Task: estimate the r²SCAN result for CuNiBaSi (P-3m1, No. 164).
Answer: energy above the ground-state hull 36 meV per atom, E_coh per atom 4.18 eV atom⁻¹, N(E_F) 0.39 per eV per atom, bare electronic specific heat coefficient γ 3.68 mJ/(mol K²) and D_calc 5.84 g/cm^3